At the r2SCAN+U level, monoclinic Mn7LaO12 shows a density of states at the Fermi level of 0.14 per eV per atom.

At the r2SCAN+rVV10 with HSE06 band edges level, CeO2 (111)/Sr2NI (0001) shows a band offset VBM(film) − VBM(substrate) of -0.61 eV and a band offset CBM(film) − CBM(substrate) of 0.06 eV.

According to EAM (force field), AlCu in P6/mmm (-2.4% uniaxial strain along [1-100]) has a frequency of the lowest Γ-point optical mode (negative values denote imaginary frequencies) of 105.6 cm^-1.

At the r²SCAN level, the (110) surface of Y2Ir2O7 in Fd-3m (ending in half a plane of O over YIr) shows a vacuum work function of 3.37 eV.

At the r²SCAN level, VNbS2 in Pnma shows a density of states at the Fermi level of 0.21 per eV per atom.

According to HSE06 with spin–orbit coupling, free holes in In2O5As in P-1 has an absolute Seebeck coefficient S(T = 300 K) at doping level N = 1e+18 cm⁻³ of 682 μV/K, an absolute Seebeck coefficient S(T = 300 K) at doping level N = 1e+19 cm⁻³ of 483 μV/K, an absolute Seebeck coefficient S(T = 300 K) at doping level N = 1e+20 cm⁻³ of 287 μV/K and an absolute Seebeck coefficient S(T = 300 K) at doping level N = 1e+21 cm⁻³ of 107 μV/K.

According to r²SCAN, LiNbO3-type ZnTiO3 in R3c (-1.6% uniaxial strain along [1-100]) (remark: without LO-TO splitting) has a highest Γ-point phonon frequency of 789 cm^-1.

According to HSE06 with spin–orbit coupling, Sn4TeSe2S in P2/m has a Seebeck coefficient α without doping (third most conductive axis, T = 300 K) of -40 μV/K, a Seebeck coefficient α without doping (third most conductive axis, T = 600 K) of -44 μV/K and a Seebeck coefficient α without doping (third most conductive axis, T = 900 K) of -19 μV/K.

At the r²SCAN level, Al3CuAg in I4mm shows a near-Fermi-level density of states (DOS, window half-width ≈ 0.2 eV) of 0.321 states/eV per atom.

According to r2SCAN+rVV10, C40H32N2O2 in C2 has an average net Bader charge per C atom of 0.05 e, an average net Bader charge per H atom of 0.09 e, an average net Bader charge per O atom of -1.24 e and an average net Bader charge per N atom of -1.33 e.

According to r²SCAN, Hg4AuPt3Sc4 in P4mm has a shear modulus of 47 GPa and a modulus of elasticity in tension of 126 GPa.

At the r²SCAN level, Al11RhCa in C2/m shows a Ca 3d PDOS at E_F (states/eV/Ca atom) of 0.26, a Rh 4d PDOS at E_F (states/eV/Rh atom) of 0.37 and an Al 3p PDOS at E_F (states/eV/Al atom) of 0.23.

According to r2SCAN+rVV10, from the Fermi surface, Dy6MgSc2HfS14 in Pm has an average Drude plasma frequency of 1.86 eV.

According to r²SCAN, a (100)-oriented Heusler InNi2Mg surface (terminated by a half layer of Ni, with MgIn beneath) has a vacuum work function of 4.19 eV.

According to r2SCAN+rVV10, C13H18O2 in P-1 has a Pugh's ratio B/G of 1.98, a P-wave velocity V_P of 4.04 km/s, a transverse wave speed c_T of 2.22 km/s, a mean sound velocity v_m of 2.47 km/s, a Debye temperature of 371 K and a minimal lattice thermal conductivity (k_min) of 1.2 W m⁻¹ K⁻¹.

According to r²SCAN, MgNiIrGa in F-43m has a net spin moment of 0.08 μ_B/atom.